Calculated properties

Compound; Space group; Functional; Result
Zn2VO3(PO4); Cm; r2SCAN; "electron DOS mass mde 7.0 m_e; effective DOS Nc (T = 300 K) 4.7e+20 per cm³; energy separation between the two lowest conduction bands 0.22 eV; valence-band hole effective mass 1.8 m_e; hole density-of-states effective mass 2.2 m_e; valence band effective density of states Nv at 300 K 8.3e+19 per cm³"
hcp Xe; P63/mmc; r²SCAN+rVV10; "electron DOS mass mde 0.38 m_e; effective DOS Nc (T = 300 K) 6e+18 per cm³; energy separation between the two lowest conduction bands 1.35 eV; valence-band hole effective mass 3.6 m_e; hole density-of-states effective mass 7.2 m_e; valence band effective density of states Nv at 300 K 4.8e+20 per cm³"
Br3CaNa; R-3, #148; r²SCAN+rVV10; "electron DOS mass mde 0.34 m_e; effective DOS Nc (T = 300 K) 5.1e+18 per cm³; energy separation between the two lowest conduction bands 0.76 eV; valence-band hole effective mass 2.6 m_e; hole density-of-states effective mass 2.9 m_e; valence band effective density of states Nv at 300 K 1.3e+20 per cm³"
Tl2Co3Br8; C2/m; r²SCAN+U+rVV10; "electron DOS mass mde 12 m_e; effective DOS Nc (T = 300 K) 1.1e+21 per cm³; energy of the next same-spin conduction band above the lowest conduction band 0.00 eV; valence-band hole effective mass 1.6 m_e; hole density-of-states effective mass 2.2 m_e; valence band effective density of states Nv at 300 K 8.5e+19 per cm³"
Rb3YPu2Te6; C2/m; r²SCAN+rVV10; "electron DOS mass mde 12 m_e; effective DOS Nc (T = 300 K) 1.1e+21 per cm³; energy of the next same-spin conduction band above the lowest conduction band 0.01 eV; valence-band hole effective mass 0.79 m_e; hole density-of-states effective mass 0.99 m_e; valence band effective density of states Nv at 300 K 2.5e+19 per cm³"
Rb2S2SeTi; Cmcm, #63; r²SCAN+rVV10; "electron DOS mass mde 3.1 m_e; effective DOS Nc (T = 300 K) 1.4e+20 per cm³; energy separation between the two lowest conduction bands 0.66 eV; valence-band hole effective mass 0.80 m_e; hole density-of-states effective mass 1.5 m_e; valence band effective density of states Nv at 300 K 4.5e+19 per cm³"
Cl6Rb2RhTl; Fm-3m, #225; r²SCAN+rVV10; "electron DOS mass mde 5.3 m_e; effective DOS Nc (T = 300 K) 3.1e+20 per cm³; energy separation between the two lowest conduction bands 0.00 eV; valence-band hole effective mass 3.3 m_e; hole density-of-states effective mass 9.9 m_e; valence band effective density of states Nv at 300 K 7.8e+20 per cm³"
BiNaSTe; R3m, #160; r²SCAN+rVV10; "electron DOS mass mde 0.30 m_e; effective DOS Nc (T = 300 K) 4.1e+18 per cm³; energy separation between the two lowest conduction bands 0.83 eV; valence-band hole effective mass 1.0 m_e; hole density-of-states effective mass 6.2 m_e; valence band effective density of states Nv at 300 K 3.9e+20 per cm³"
Mg2PSe; Cmmm, #65; r2SCAN; "electron DOS mass mde 0.51 m_e; effective DOS Nc (T = 300 K) 9.1e+18 per cm³; energy separation between the two lowest conduction bands 0.86 eV; valence-band hole effective mass 0.89 m_e; hole density-of-states effective mass 2.1 m_e; valence band effective density of states Nv at 300 K 7.5e+19 per cm³"
congolite (iron chlorine boracite); -; r²SCAN+U; "electron DOS mass mde 10 m_e; effective DOS Nc (T = 300 K) 8.1e+20 per cm³; energy of the next same-spin conduction band above the lowest conduction band 0.02 eV; hole density-of-states effective mass 30 m_e; valence band effective density of states Nv at 300 K 4.2e+21 per cm³; VB1–VB2 splitting in the spin channel of the VBM 0.02 eV"
C20H28N4NiO14; P-1, #2; r²SCAN+rVV10; "electron DOS mass mde 7.2 m_e; effective DOS Nc (T = 300 K) 4.8e+20 per cm³; energy of the next same-spin conduction band above the lowest conduction band 0.37 eV; energy offset to the CBM of the other spin channel 0.03 eV; valence-band hole effective mass 4.0 m_e; hole density-of-states effective mass 7.7 m_e"
Al2BaSe2Te2; Cccm, #66; r²SCAN+rVV10; "electron DOS mass mde 0.44 m_e; effective DOS Nc (T = 300 K) 7.4e+18 per cm³; energy separation between the two lowest conduction bands 0.69 eV; valence-band hole effective mass 0.76 m_e; hole density-of-states effective mass 1.7 m_e; valence band effective density of states Nv at 300 K 5.5e+19 per cm³"
BiEu4I5; C2/m, #12; r²SCAN+rVV10; "electron DOS mass mde 0.57 m_e; effective DOS Nc (T = 300 K) 1.1e+19 per cm³; energy of the next same-spin conduction band above the lowest conduction band 0.46 eV; valence-band hole effective mass 3.3 m_e; hole density-of-states effective mass 3.9 m_e; valence band effective density of states Nv at 300 K 1.9e+20 per cm³"
Cu2K2PaSe4; C2/m, #12; r²SCAN+rVV10; "electron DOS mass mde 2.2 m_e; effective DOS Nc (T = 300 K) 8.1e+19 per cm³; energy of the next same-spin conduction band above the lowest conduction band 0.20 eV; hole density-of-states effective mass 21 m_e; valence band effective density of states Nv at 300 K 2.4e+21 per cm³; VB1–VB2 splitting in the spin channel of the VBM 0.53 eV"
Ba2CaN6Tc2; C2/m, #12; r2SCAN; "electron DOS mass mde 3.3 m_e; effective DOS Nc (T = 300 K) 1.5e+20 per cm³; energy separation between the two lowest conduction bands 0.61 eV; valence-band hole effective mass 2.6 m_e; hole density-of-states effective mass 5.9 m_e; valence band effective density of states Nv at 300 K 3.6e+20 per cm³"
Cr4SnS8; F-43m; r2SCAN; "electron DOS mass mde 0.33 m_e; effective DOS Nc (T = 300 K) 4.8e+18 per cm³; energy of the next same-spin conduction band above the lowest conduction band 0.90 eV; valence-band hole effective mass 2.8 m_e; hole density-of-states effective mass 7.5 m_e; valence band effective density of states Nv at 300 K 5.2e+20 per cm³"
Bi2O5Zn; Pbca, #61; r2SCAN; "electron DOS mass mde 0.41 m_e; effective DOS Nc (T = 300 K) 6.5e+18 per cm³; energy separation between the two lowest conduction bands 0.30 eV; valence-band hole effective mass 6.2 m_e; hole density-of-states effective mass 6.3 m_e; valence band effective density of states Nv at 300 K 3.9e+20 per cm³"
Br6Pb5S2; C2/m, #12; r²SCAN+rVV10; "electron DOS mass mde 0.81 m_e; effective DOS Nc (T = 300 K) 1.8e+19 per cm³; energy separation between the two lowest conduction bands 0.56 eV; valence-band hole effective mass 1.8 m_e; hole density-of-states effective mass 3.4 m_e; valence band effective density of states Nv at 300 K 1.6e+20 per cm³"
BaGdF5; C2/c; r2SCAN; "electron DOS mass mde 32 m_e; effective DOS Nc (T = 300 K) 4.6e+21 per cm³; energy of the next same-spin conduction band above the lowest conduction band 0.00 eV; energy offset to the CBM of the other spin channel 1.21 eV; valence-band hole effective mass 14 m_e; hole density-of-states effective mass 7.0 m_e"
B3FrH12Sr; P21212, #18; r2SCAN; "electron DOS mass mde 0.83 m_e; effective DOS Nc (T = 300 K) 1.9e+19 per cm³; energy separation between the two lowest conduction bands 0.36 eV; valence-band hole effective mass 3.1 m_e; hole density-of-states effective mass 5.6 m_e; valence band effective density of states Nv at 300 K 3.3e+20 per cm³"
Rb3Sr2NpO6; C2/m; r2SCAN; "electron DOS mass mde 8.4 m_e; effective DOS Nc (T = 300 K) 6.1e+20 per cm³; energy of the next same-spin conduction band above the lowest conduction band 0.02 eV; energy offset to the CBM of the other spin channel 0.51 eV; valence-band hole effective mass 26 m_e; hole density-of-states effective mass 10 m_e"
Cr2Na3P3S12; P21/c, #14; r2SCAN; "electron DOS mass mde 7.3 m_e; effective DOS Nc (T = 300 K) 4.9e+20 per cm³; energy of the next same-spin conduction band above the lowest conduction band 0.00 eV; valence-band hole effective mass 23 m_e; hole density-of-states effective mass 9.3 m_e; valence band effective density of states Nv at 300 K 7.1e+20 per cm³"
EuO6Ta2; Pnma, #62; r2SCAN; "electron DOS mass mde 4.1 m_e; effective DOS Nc (T = 300 K) 2.1e+20 per cm³; energy of the next same-spin conduction band above the lowest conduction band 0.00 eV; valence-band hole effective mass 25 m_e; hole density-of-states effective mass 26 m_e; valence band effective density of states Nv at 300 K 3.3e+21 per cm³"
CuNpO5Sr; P-1, #2; r2SCAN; "electron DOS mass mde 3.5 m_e; effective DOS Nc (T = 300 K) 1.6e+20 per cm³; energy of the next same-spin conduction band above the lowest conduction band 0.24 eV; energy offset to the CBM of the other spin channel 1.28 eV; hole density-of-states effective mass 25 m_e; valence band effective density of states Nv at 300 K 3e+21 per cm³"
F3Ge2I; C2221, #20; r²SCAN+rVV10; "electron DOS mass mde 1.9 m_e; effective DOS Nc (T = 300 K) 6.4e+19 per cm³; energy separation between the two lowest conduction bands 0.03 eV; valence-band hole effective mass 1.3 m_e; hole density-of-states effective mass 2.9 m_e; valence band effective density of states Nv at 300 K 1.2e+20 per cm³"
BaMo4O12Sr3; P4/nmm, #129; r²SCAN+U; "electron DOS mass mde 4.7 m_e; effective DOS Nc (T = 300 K) 2.5e+20 per cm³; energy of the next same-spin conduction band above the lowest conduction band 0.00 eV; energy offset to the CBM of the other spin channel 0.07 eV; valence-band hole effective mass 1.5 m_e; hole density-of-states effective mass 2.7 m_e"
indium sulfide bromide; P3m1, #156; r²SCAN+rVV10; "electron DOS mass mde 0.60 m_e; effective DOS Nc (T = 300 K) 1.2e+19 per cm³; energy separation between the two lowest conduction bands 2.20 eV; valence-band hole effective mass 1.2 m_e; hole density-of-states effective mass 4.0 m_e; valence band effective density of states Nv at 300 K 2e+20 per cm³"
F8HgK6; R-3, #148; r2SCAN; "electron DOS mass mde 1.1 m_e; effective DOS Nc (T = 300 K) 2.7e+19 per cm³; energy separation between the two lowest conduction bands 3.14 eV; hole density-of-states effective mass 44 m_e; valence band effective density of states Nv at 300 K 7.2e+21 per cm³; ΔE(VB1–VB2) 0.00 eV"
Ba2CoInO5; P21, #4; r²SCAN+U; "electron DOS mass mde 17 m_e; effective DOS Nc (T = 300 K) 1.8e+21 per cm³; energy of the next same-spin conduction band above the lowest conduction band 0.00 eV; valence-band hole effective mass 5.9 m_e; hole density-of-states effective mass 6.7 m_e; valence band effective density of states Nv at 300 K 4.4e+20 per cm³"
BaGeSe3; C2/m; r²SCAN+rVV10; "electron DOS mass mde 0.76 m_e; effective DOS Nc (T = 300 K) 1.7e+19 per cm³; energy separation between the two lowest conduction bands 0.18 eV; valence-band hole effective mass 0.85 m_e; hole density-of-states effective mass 1.8 m_e; valence band effective density of states Nv at 300 K 6.3e+19 per cm³"
C2H16B9N; P21; r²SCAN+rVV10; "electron DOS mass mde 2.2 m_e; effective DOS Nc (T = 300 K) 8.1e+19 per cm³; energy separation between the two lowest conduction bands 0.17 eV; valence-band hole effective mass 4.6 m_e; hole density-of-states effective mass 5.6 m_e; valence band effective density of states Nv at 300 K 3.3e+20 per cm³"
F7Fr2U; C2/c, #15; r²SCAN+U; "electron DOS mass mde 27 m_e; effective DOS Nc (T = 300 K) 3.5e+21 per cm³; energy of the next same-spin conduction band above the lowest conduction band 0.22 eV; hole density-of-states effective mass 26 m_e; valence band effective density of states Nv at 300 K 3.3e+21 per cm³; VB1–VB2 splitting in the spin channel of the VBM 1.64 eV"